Simulation summary

| Compound | Symmetry | Method | E_mix (ref. KClF2 and KBrF2, both R-3m) [meV/atom] |
|---|---|---|---|
| K3Br2ClF6 | C2/m, #12 | DFT (LDA) | 0.972 |